{"formula": "Sr2CaAg2Al7", "sg": "R-3m", "xc": "DFT-r2SCAN", "hull distance [meV per atom]": 38, "energy of cohesion [eV atom⁻¹]": 3.33, "electronic density of states at the Fermi level N(EF) [per eV per atom]": 0.42, "unenhanced Sommerfeld coefficient γ [mJ/(mol K²)]": 11.8, "mass per unit volume [g/cc]": 4.01}
{"formula": "TiTa5Mn6", "sg": "Cmmm", "xc": "DFT-r2SCAN", "hull distance [meV per atom]": 0.0, "energy of cohesion [eV atom⁻¹]": 5.45, "electronic density of states at the Fermi level N(EF) [per eV per atom]": 0.40, "unenhanced Sommerfeld coefficient γ [mJ/(mol K²)]": 11.3, "mass per unit volume [g/cc]": 12.74, "formation enthalpy with spin-orbit coupling [eV atom⁻¹]": -0.143}
{"formula": "SrCuRuO5", "sg": "C2/c", "xc": "r2SCAN+U", "hull distance [meV per atom]": 95, "electronic density of states at the Fermi level N(EF) [per eV per atom]": 0.42, "unenhanced Sommerfeld coefficient γ [mJ/(mol K²)]": 8.00, "mass per unit volume [g/cc]": 5.49}
{"formula": "Sc2ZnAl3", "sg": "R-3m", "xc": "DFT-r2SCAN", "hull distance [meV per atom]": 2, "energy of cohesion [eV atom⁻¹]": 3.89, "electronic density of states at the Fermi level N(EF) [per eV per atom]": 0.60, "unenhanced Sommerfeld coefficient γ [mJ/(mol K²)]": 8.46, "mass per unit volume [g/cc]": 3.72}
{"formula": "Sn6Se5S", "sg": "C2/m", "xc": "r2SCAN+rVV10", "hull distance [meV per atom]": 54, "energy of cohesion [eV atom⁻¹]": 3.55, "electronic density of states at the Fermi level N(EF) [per eV per atom]": 0.002, "unenhanced Sommerfeld coefficient γ [mJ/(mol K²)]": 0.06, "mass per unit volume [g/cc]": 5.98, "formation enthalpy with spin-orbit coupling [eV atom⁻¹]": -0.422}
{"formula": "Pd3Cu4Au2", "sg": "C2/m", "xc": "DFT-r2SCAN", "hull distance [meV per atom]": 12, "energy of cohesion [eV atom⁻¹]": 3.98, "electronic density of states at the Fermi level N(EF) [per eV per atom]": 0.26, "unenhanced Sommerfeld coefficient γ [mJ/(mol K²)]": 5.49, "mass per unit volume [g/cc]": 12.74, "formation enthalpy with spin-orbit coupling [eV atom⁻¹]": -0.131}
{"formula": "Mg2Ni3In2", "sg": "R3m", "xc": "DFT-r2SCAN", "hull distance [meV per atom]": 4, "energy of cohesion [eV atom⁻¹]": 3.37, "electronic density of states at the Fermi level N(EF) [per eV per atom]": 0.33, "unenhanced Sommerfeld coefficient γ [mJ/(mol K²)]": 5.46, "mass per unit volume [g/cc]": 6.72}
{"formula": "Ti2Rh2In", "sg": "P4/mbm", "xc": "DFT-r2SCAN", "hull distance [meV per atom]": 24, "energy of cohesion [eV atom⁻¹]": 5.22, "electronic density of states at the Fermi level N(EF) [per eV per atom]": 0.77, "unenhanced Sommerfeld coefficient γ [mJ/(mol K²)]": 9.10, "mass per unit volume [g/cc]": 8.50}
{"formula": "PuAlB4", "sg": "Pbam", "xc": "DFT-r2SCAN", "hull distance [meV per atom]": 19, "energy of cohesion [eV atom⁻¹]": 5.75, "electronic density of states at the Fermi level N(EF) [per eV per atom]": 0.11, "unenhanced Sommerfeld coefficient γ [mJ/(mol K²)]": 1.56, "mass per unit volume [g/cc]": 8.49, "formation enthalpy with spin-orbit coupling [eV atom⁻¹]": -0.488}
{"formula": "Y6MnTe2", "sg": "P-62m", "xc": "r2SCAN+rVV10", "hull distance [meV per atom]": 5, "energy of cohesion [eV atom⁻¹]": 4.56, "electronic density of states at the Fermi level N(EF) [per eV per atom]": 0.54, "unenhanced Sommerfeld coefficient γ [mJ/(mol K²)]": 11.43, "mass per unit volume [g/cc]": 5.66, "formation enthalpy with spin-orbit coupling [eV atom⁻¹]": -0.723}
{"formula": "La3Mg2Sb6", "sg": "C2/m", "xc": "r2SCAN+rVV10", "hull distance [meV per atom]": 0.0, "energy of cohesion [eV atom⁻¹]": 4.02, "electronic density of states at the Fermi level N(EF) [per eV per atom]": 0.13, "unenhanced Sommerfeld coefficient γ [mJ/(mol K²)]": 3.3, "mass per unit volume [g/cc]": 6.07, "formation enthalpy with spin-orbit coupling [eV atom⁻¹]": -1.014}
{"formula": "FeB-type YCu", "sg": "Pnma", "xc": "DFT-r2SCAN", "hull distance [meV per atom]": 0.0, "energy of cohesion [eV atom⁻¹]": 4.25, "electronic density of states at the Fermi level N(EF) [per eV per atom]": 0.62, "unenhanced Sommerfeld coefficient γ [mJ/(mol K²)]": 2.90, "mass per unit volume [g/cc]": 5.89}